TlSbTe2 (R-3m), at 1.5 GPa | r2SCAN | calculated energy band gap: 0.18 eV
intermetallic SrZn2 (Imma, No. 74) | r2SCAN | elastic stiffness C44: 18.0 GPa | elastic stiffness C55: 21.7 GPa | elastic stiffness C66: 7.1 GPa
In2SnO5 (indium tin oxide) (Pnma, No. 62) | r2SCAN | energy above the convex hull: 77 meV atom⁻¹ | cohesive energy Ec: 4.56 eV/atom | calculated density: 7.07 g/cm^3 | SOC-corrected formation energy: -1.776 eV/atom
C5H6N4OS (C2/c, No. 15) | r2SCAN+rVV10 | N 2p PDOS per atom integrated over occupied states: 3.5 | N 2p-band center vs. VBM (occupied states): -5.32 eV | S 3p PDOS per atom integrated over occupied states: 4.4 | S 3p-band center vs. VBM (occupied states): -1.33 eV
InAlAs2 (R3m) | HSE06 + spin-orbit coupling | intrinsic charge-carrier density (ni, 900 K): 4.8e+15 per cm³
Li2AgPSeS3 (Cm, No. 8) | SevenNet-0 (machine-learned potential) | K0: 29 GPa
GaPoBr (P2_1/c, No. 14), Mg(Ga) center | r2SCAN+rVV10 with HSE06 band edges (remark: further charges may be stable) | (0/-1) acceptor level above the valence band: 0.89 eV | (0/-1) acceptor level below the conduction band: 1.31 eV
CaMn4Se8 (calcium manganese selenide) (R-3m, No. 166) | r2SCAN | Mn 3d PDOS per atom integrated over occupied states: 5.3 | centre of gravity of the occupied Mn 3d states with respect to the Fermi energy: -3.64 eV | Se 4p PDOS per atom integrated over occupied states: 4.7 | centre of gravity of the occupied Se 4p states with respect to the Fermi energy: -3.09 eV
Sr8P5 (strontium phosphide) (C2/m, No. 12) | r2SCAN+rVV10 | dNN(Sr–P): 2.89 Å
intermetallic Ca3Ga2Sn4 (C2/m, No. 12) | r2SCAN | real relative permittivity (n² − k²) at 633 nm: 12 | imaginary part of the dielectric function at 633 nm: 19
F-43m BeTe(110) on I4/mmm Ba2ZnN2(001), fit 2 | r2SCAN+rVV10 | ideal work of separation (W_sep): 0.421 J m-2 | shortest nearest-neighbor distance across the interface: 3.53 Å | interfacial dipole shift: 1.50 eV
Hf4In2CP (P-3m1, No. 164) | r2SCAN (remark: metallic, and in good metals electrons carry most of the heat) | B/G: 1.56 | vl: 4.65 km/s | transverse elastic wave velocity vt: 2.73 km/s | Debye sound velocity vD: 3.03 km/s | Debye temperature TD: 337 K | minimum lattice thermal conductivity: 0.79 W/(m K)
CuZnAuSiTe4 (I-4, No. 82), temperature: 300, bands: hse06, carriers: electrons, doping: 19 | phonons at Γ and the response to a field (r2SCAN+rVV10) | zero-frequency dielectric constant ε(0) given to AMSET: 14.8 | polar phonon effective energy ħω_eff: 15 meV
ScInSe2 (scandium indium selenide) (R-3m, No. 166) | HSE06 + spin-orbit coupling | intrinsic conductivity normalised by the relaxation time τ at room temperature: 0.00040 ×10¹⁸ per Ω m s | intrinsic conductivity normalised by the relaxation time τ at 600 K: 0.083 ×10¹⁸ per Ω m s | intrinsic conductivity normalised by the relaxation time τ at 900 K: 0.64 ×10¹⁸ per Ω m s
KSb4F13 (I-4, No. 82) | r2SCAN | NLO coefficient d_powder: 0.22 pm/V | maximum second-order NLO coefficient d for co-polarized fundamental and SH waves: 0.30 pm/V | Miller δ: 0.055 pm/V
intermetallic YPd8Au2 (C2/m, No. 12) | r2SCAN | average Bader volume per Y atom: 12.8 Å3 | average Bader volume per Pd atom: 16.3 Å3 | average Bader volume per Au atom: 17.6 Å3
intermetallic YScAgAu (P4mm, No. 99) | r2SCAN | Vzz at the Y nucleus: -3.06 ×10²¹ V/m² | EFG asymmetry parameter η at the Y site: 0.00 | Vzz at the Sc nucleus: 0.96 ×10²¹ V/m² | EFG asymmetry parameter η at the Sc site: 0.00 | Sc quadrupolar coupling constant CQ (absolute value): 5.13 MHz | highest ν_NQR(Sc): 1.10 MHz
Ti4V(PO4)6 (R-3, No. 148) | r2SCAN+U | calculated lowest direct bandgap: 1.33 eV
Heusler MgYZn2 | PBEsol | calculated energy band gap: 0.00 eV
Tl3Bi3PaS8 (thallium bismuth protactinium sulfide) (R-3m, No. 166) | HSE06 | calculated lowest direct bandgap: 0.93 eV
Sr3Fe2O5Br2 (I4/mmm, No. 139) | r2SCAN+U+rVV10 | Vzz at the Fe nucleus: 5.38 ×10²¹ V/m² | EFG asymmetry parameter η at the Fe site: 0.00 | Vzz at the Br nucleus: 2.86 ×10²¹ V/m² | EFG asymmetry parameter η at the Br site: 0.00 | Br quadrupolar coupling constant CQ (absolute value): 21.4 MHz | highest ν_NQR(Br): 10.7 MHz
copper (Cu) | AM05 | N(E) within ~0.2 eV of EF: 0.298 states/eV per atom | average electron speed at the Fermi level: 10.84 10⁵ m/s | polycrystalline shear modulus in the Voigt-Reuss-Hill approximation: 63.96 GPa | E_Hill: 171.2 GPa | single-crystal elastic constant C11: 219.1 GPa | single-crystal elastic constant C12: 154.5 GPa; vs experiment: shear modulus = 44 GPa (approximate), Young's modulus = 120 GPa (293 K, soft), C11 = 168.4 GPa (single crystal, 300 K, adiabatic), C12 = 121 GPa (fcc, single crystal, 298 K)
Bi5O7Br (Cmce, No. 64) | r2SCAN + spin-orbit coupling | valence-band spin splitting: 0.00 meV | linear-in-k valence-band spin-splitting parameter: 0.00 eV Å | SOC-induced conduction-band spin splitting: 0.00 meV | conduction-band spin-splitting coefficient α: 0.00 eV Å
KCaPmBr6 (P-31c) | r2SCAN+rVV10 shifted to the HSE06 gap | refractive index at 589 nm (E ⊥ c): 1.79 | n (E ∥ c, λ = 589 nm): 1.77
Pnma SrGd2O4(100) covered by Fm-3m ZrO2(111) | r2SCAN+rVV10 with HSE06 band edges (remark: 4f levels left out) | valence band step from SrGd2O4 to ZrO2: -1.36 eV | conduction band step from SrGd2O4 to ZrO2: -1.45 eV
intermetallic Mg3ScNi4 (P4/mmm, No. 123), V(Mg) (q = 0) center (next to 5 Mg, 8 Ni and 1 Sc), 32-atom cell, from the pure elements | LDA (remark: doubtful: it includes the strain energy of another functional's geometry) | defect formation enthalpy ΔHf: 2.96 eV
Fm-3m Pt(110) on I-42d AgInTe2(110) | r2SCAN+rVV10 (remark: this method failed a lab check: work of separation) | ideal work of separation (W_sep): 2.35 J m-2
C8H10Br3Cu2NO2 (P-1, No. 2) | r2SCAN+rVV10 shifted to the HSE06 gap | RI at 589 nm (vibration direction 45° from b): 1.80 | refractive index for 589 nm light polarised at an angle of 5° to the a-axis: 1.96 | RI at 589 nm (vibration direction 46° from b): 2.00
intermetallic TiW (Cmmm, No. 65) | MS-PBEl | N(E) within ~0.2 eV of EF: 1.335 states/eV per atom | average electron speed at the Fermi level: 4.159 10⁵ m/s
Sc4SiTe3 (P2/c, No. 13) | r2SCAN | density of states at the Fermi level with spin-orbit coupling: 0.46 per eV per atom
RbCuZrSe2S (Cmcm, No. 63) | r2SCAN | calculated lowest direct bandgap: 0.63 eV
I-42d SiO2(100) on Fm-3m Cs2PtCl6(100), fit 3 | r2SCAN+rVV10 | shortest nearest-neighbor distance across the interface: 2.16 Å